Calculated properties

## SbTi (P213)
r²SCAN results
total spin moment: 0.00 μB/formula unit

## hexagonal InGaO3 (P63/mmc)
HSE06+D3 results
total spin moment: 0.00 μB/formula unit

## Al2FeN3 (I-4m2)
r²SCAN results
total spin moment: 0.00 μB/formula unit

## AgFe6Pt (P4/mmm)
r²SCAN results
remark: another spin order may be lower
total spin moment: 17.44 μB/formula unit

## MgPt3 (Pm-3m)
GGA-PBE results
total spin moment: 0.00 μB/formula unit

## AlNi5 (P2/m)
GGA-PBE results
total spin moment: 2.01 μB/formula unit

## ScSn2F7 (Cmcm)
r2SCAN+rVV10 results
total spin moment: 0.00 μB/formula unit

## LiMo2NpO8 (C2)
r2SCAN+U results
total spin moment: 4.00 μB/formula unit

## Al4CoCuO8 (F-43m)
GGA-PBEsol results
remark: another spin order may be lower
total spin moment: 4.00 μB/formula unit

## AgAlSnTe4 (I-4)
r2SCAN+rVV10 results
total spin moment: 0.00 μB/formula unit

## NaHgSb (F-43m)
r²SCAN results
total spin moment: 0.00 μB/formula unit

## Cu3GaO6 (Ia-3)
r²SCAN results
total spin moment: 0.00 μB/formula unit